Simulation summary

crystal; theory; remark; result
interface of In₀.₁₈₇₅Al₀.₆₂₅Ga₀.₁₈₇₅As with GaAs₀.₈₁₂₅P₀.₁₈₇₅ on a (001) GaAs substrate; HSE06 + SOC; -; "electron barrier from In₀.₁₈₇₅Al₀.₆₂₅Ga₀.₁₈₇₅As into GaAs₀.₈₁₂₅P₀.₁₈₇₅ -0.153 eV; hole barrier from In₀.₁₈₇₅Al₀.₆₂₅Ga₀.₁₈₇₅As into GaAs₀.₈₁₂₅P₀.₁₈₇₅ -0.218 eV; calculated bandgap of In₀.₁₈₇₅Al₀.₆₂₅Ga₀.₁₈₇₅As 1.83 eV; calculated bandgap of GaAs₀.₈₁₂₅P₀.₁₈₇₅ 1.46 eV"
interface of YScO₃ with PbZr₀.₅Ti₀.₅O₃ on a (001) YScO₃ substrate; a dielectric-dependent hybrid + SOC; this method failed a lab check: barrier for electrons; electron barrier from YScO₃ into PbZr₀.₅Ti₀.₅O₃ -2.747 eV
In0.6875Ga0.3125As/In0.1875Al0.125Ga0.6875As on In0.5Al0.5As(001); HSE06 + SOC; -; "electron barrier from In₀.₆₈₇₅Ga₀.₃₁₂₅As into In₀.₁₈₇₅Al₀.₁₂₅Ga₀.₆₈₇₅As 0.334 eV; hole barrier from In₀.₆₈₇₅Ga₀.₃₁₂₅As into In₀.₁₈₇₅Al₀.₁₂₅Ga₀.₆₈₇₅As 0.0280 eV; calculated bandgap of In₀.₆₈₇₅Ga₀.₃₁₂₅As 0.479 eV; calculated bandgap of In₀.₁₈₇₅Al₀.₁₂₅Ga₀.₆₈₇₅As 0.842 eV"
interface of In₀.₁₈₇₅Ga₀.₈₁₂₅As with In₀.₄₃₇₅Ga₀.₅₆₂₅P on a (001) GaAs substrate; HSE06 + SOC; -; "electron barrier from In₀.₁₈₇₅Ga₀.₈₁₂₅As into In₀.₄₃₇₅Ga₀.₅₆₂₅P 0.380 eV; hole barrier from In₀.₁₈₇₅Ga₀.₈₁₂₅As into In₀.₄₃₇₅Ga₀.₅₆₂₅P 0.540 eV; calculated bandgap of In₀.₁₈₇₅Ga₀.₈₁₂₅As 1.035 eV; calculated bandgap of In₀.₄₃₇₅Ga₀.₅₆₂₅P 1.955 eV"
interface of Na₀.₅Ag₀.₅SbO₃ with NaSbO₃ on a (001) CaTiO₃ substrate; a dielectric-dependent hybrid + SOC; this method failed a lab check: barrier for electrons; electron barrier from Na₀.₅Ag₀.₅SbO₃ into NaSbO₃ 0.636 eV
interface of CdS with AlAs₀.₂₅Sb₀.₇₅ on a (110) MgSe substrate; HSE06 + SOC; this method failed a lab check: barrier for electrons; electron barrier from CdS into AlAs₀.₂₅Sb₀.₇₅ 0.947 eV
interface of In₀.₅₆₂₅Ga₀.₄₃₇₅As₀.₁₂₅Sb₀.₈₇₅ with GaSb on a (110) InAs substrate; HSE06 + SOC; -; "electron barrier from In₀.₅₆₂₅Ga₀.₄₃₇₅As₀.₁₂₅Sb₀.₈₇₅ into GaSb 0.255 eV; calculated bandgap of GaSb 0.619 eV"
interface of In₀.₁₂₅Ga₀.₈₇₅As with In₀.₃₁₂₅Ga₀.₆₈₇₅P on a (001) In₀.₃₁₂₅Ga₀.₆₈₇₅P substrate; HSE06 + SOC; -; "electron barrier from In₀.₁₂₅Ga₀.₈₇₅As into In₀.₃₁₂₅Ga₀.₆₈₇₅P 0.400 eV; hole barrier from In₀.₁₂₅Ga₀.₈₇₅As into In₀.₃₁₂₅Ga₀.₆₈₇₅P 0.597 eV; calculated bandgap of In₀.₁₂₅Ga₀.₈₇₅As 1.14 eV; calculated bandgap of In₀.₃₁₂₅Ga₀.₆₈₇₅P 2.14 eV"
interface of In₀.₄₃₇₅Al₀.₀₆₂₅Ga₀.₅As with In₀.₇₅Ga₀.₂₅As₀.₃₁₂₅P₀.₆₈₇₅ on a (001) InP substrate; HSE06 + SOC; -; "electron barrier from In₀.₄₃₇₅Al₀.₀₆₂₅Ga₀.₅As into In₀.₇₅Ga₀.₂₅As₀.₃₁₂₅P₀.₆₈₇₅ 0.109 eV; hole barrier from In₀.₄₃₇₅Al₀.₀₆₂₅Ga₀.₅As into In₀.₇₅Ga₀.₂₅As₀.₃₁₂₅P₀.₆₈₇₅ 0.231 eV; calculated bandgap of In₀.₄₃₇₅Al₀.₀₆₂₅Ga₀.₅As 0.751 eV; calculated bandgap of In₀.₇₅Ga₀.₂₅As₀.₃₁₂₅P₀.₆₈₇₅ 1.091 eV"
interface of InP with In₀.₃₇₅Al₀.₁₂₅Ga₀.₅As on a (001) InP substrate; HSE06 + SOC; -; "electron barrier from InP into In₀.₃₇₅Al₀.₁₂₅Ga₀.₅As -0.112 eV; hole barrier from InP into In₀.₃₇₅Al₀.₁₂₅Ga₀.₅As -0.429 eV; calculated bandgap of InP 1.384 eV; calculated bandgap of In₀.₃₇₅Al₀.₁₂₅Ga₀.₅As 0.843 eV"
Si0.5Ge0.5/Si0.65625Ge0.34375 on Si0.5Ge0.5(001); HSE06 + SOC; -; "electron barrier from Si₀.₅Ge₀.₅ into Si₀.₆₅₆₂₅Ge₀.₃₄₃₇₅ -0.145 eV; hole barrier from Si₀.₅Ge₀.₅ into Si₀.₆₅₆₂₅Ge₀.₃₄₃₇₅ 0.092 eV; calculated bandgap of Si₀.₅Ge₀.₅ 0.968 eV; calculated bandgap of Si₀.₆₅₆₂₅Ge₀.₃₄₃₇₅ 0.916 eV"
interface of K₀.₅Ag₀.₅Ta₀.₅Nb₀.₅O₃ with Ba₀.₅Pb₀.₅TiO₃ on a (001) KTaO₃ substrate; a dielectric-dependent hybrid + SOC; this method failed a lab check: barrier for electrons; electron barrier from K₀.₅Ag₀.₅Ta₀.₅Nb₀.₅O₃ into Ba₀.₅Pb₀.₅TiO₃ 0.042 eV
interface of In₀.₉₃₇₅Ga₀.₀₆₂₅As₀.₅P₀.₄₃₇₅Sb₀.₀₆₂₅ with InAs on a (001) InAs substrate; HSE06 + SOC; -; "electron barrier from In₀.₉₃₇₅Ga₀.₀₆₂₅As₀.₅P₀.₄₃₇₅Sb₀.₀₆₂₅ into InAs -0.163 eV; hole barrier from In₀.₉₃₇₅Ga₀.₀₆₂₅As₀.₅P₀.₄₃₇₅Sb₀.₀₆₂₅ into InAs -0.002 eV; calculated bandgap of In₀.₉₃₇₅Ga₀.₀₆₂₅As₀.₅P₀.₄₃₇₅Sb₀.₀₆₂₅ 0.465 eV; calculated bandgap of InAs 0.300 eV"
interface of GaAs₀.₅₆₂₅P₀.₄₃₇₅ with AlAs₀.₄₃₇₅P₀.₅₆₂₅ on a (110) AlAs₀.₄₃₇₅P₀.₅₆₂₅ substrate; HSE06 + SOC; -; "electron barrier from GaAs₀.₅₆₂₅P₀.₄₃₇₅ into AlAs₀.₄₃₇₅P₀.₅₆₂₅ -0.516 eV; hole barrier from GaAs₀.₅₆₂₅P₀.₄₃₇₅ into AlAs₀.₄₃₇₅P₀.₅₆₂₅ 0.655 eV; calculated bandgap of GaAs₀.₅₆₂₅P₀.₄₃₇₅ 1.93 eV; calculated bandgap of AlAs₀.₄₃₇₅P₀.₅₆₂₅ 2.07 eV"
interface of La₀.₅Y₀.₅ScO₃ with PbSn₀.₅Ti₀.₅O₃ on a (001) PbSn₀.₅Ti₀.₅O₃ substrate; a dielectric-dependent hybrid + SOC; this method failed a lab check: barrier for electrons; electron barrier from La₀.₅Y₀.₅ScO₃ into PbSn₀.₅Ti₀.₅O₃ -2.186 eV
SrSnO3/AgTaO3 on AgTaO3(001); a dielectric-dependent hybrid + SOC; this method failed a lab check: barrier for electrons; electron barrier from SrSnO₃ into AgTaO₃ -0.114 eV